Simulation summary

AlB2-type YSi2(10-11)/TaRu(111) interface | r2SCAN+rVV10 | separation work: 3.85 J m⁻² | minimum atom–atom distance between film and substrate: 2.34 angstrom | interfacial contact potential: -0.46 eV
Sr2LaFe2O7 [No. 139] | r2SCAN+U | NN Fe–O separation: 1.94 angstrom | NN Sr–O separation: 2.47 angstrom | NN La–O separation: 2.69 angstrom
Co2Zn2Si [No. 164] | DFT-PBEsol | lowest zone-center optical phonon frequency (negative if imaginary): 146.9 cm-1 | phonon-induced electrical resistivity parallel to the basal plane at 300 K: 12.33 μΩ-cm | ρph(300 K) along c: 24.96 μΩ-cm | electron-phonon coupling strength λ: 0.229 | average distance an electron travels between collisions at 300 K: 8.339 nm
ZrO2 [Pnma], at 3 GPa | DFT-PBEsol | unit-cell edge length a: 6.452 angstrom | lattice parameter b: 3.985 angstrom | c lattice constant: 9.556 angstrom | mass density: 3.332 g/cm³ | average nearest-neighbor distance: 1.977 angstrom | shortest center-to-vertex distance in the O coordination polyhedron: 1.934 angstrom; vs observed: ZrO2 (phase not stated) at ambient pressure: density = 5.76 g/cm³
Hf4InGaC2 [No. 187] | DFT-r2SCAN | lightness in the CIE L*a*b* color space: 75 | CIELAB a*: 2 | colour coordinate b*: 3 | CIELAB chroma C*: 4
BaAu4Ge12 [No. 204] | DFT-r2SCAN | intraband plasma frequency: 2.43 eV | root-mean-square Fermi velocity: 4.28 ×10⁵ m/s | electrical resistivity times electron MFP: 39.8 ×10⁻¹⁶ Ω m²
InSn2GeTe4 [P2/m] | r2SCAN+rVV10 | mean net atomic charge of In from Bader analysis: 0.67 e | mean net atomic charge of Sn from Bader analysis: 0.67 e | mean net atomic charge of Ge from Bader analysis: 0.43 e | mean net atomic charge of Te from Bader analysis: -0.61 e
Sr3Ca2Rh2 [C2/m] | DFT-r2SCAN | ρλ along the worst axis: 42.9 ×10⁻¹⁶ Ω m²